{"compound": "Sc3C2F", "space_group": "P-3m1", "method": "MACE-MPA-0 (machine-learned potential)", "conventional cell volume (Z = 1) [Å³]": 77.27}
{"compound": "In5AlGa2Te8", "space_group": "C2", "method": "GGA-PBEsol", "unit-cell volume [Å³]": 940.5, "number of formula units Z": 2}
{"compound": "CsNaCoI4", "space_group": "Pnma", "method": "r2SCAN+rVV10", "unit-cell volume (28 atoms) [Å³]": 1186}
{"compound": "PdFeOTe", "space_group": "P4/nmm", "method": "GGA-PBEsol", "volume of the conventional unit cell (8 atoms) [Å³]": 124.0}
{"compound": "Cd2Ni3Si", "space_group": "R-3m", "method": "SevenNet-0 (machine-learned potential)", "volume of the unit cell (hexagonal axes) [Å³]": 254.1, "number of formula units Z": 3, "volume per atom [Å³]": 14.12}
{"compound": "LaTiPt2Ge2", "space_group": "P-3m1", "method": "GGA-PBEsol", "unit cell volume [Å³]": 112.3, "number of formula units Z": 1}
{"compound": "TiNiTl", "space_group": "P-62m", "method": "r2SCAN meta-GGA", "remark": "doubtful", "volume of the conventional unit cell (9 atoms) [Å³]": 146.0}
{"compound": "CsW6N9", "space_group": "P-62m", "method": "r2SCAN meta-GGA", "volume of the unit cell (Z = 1) [Å³]": 225.8, "volume per atom [Å³]": 14.11}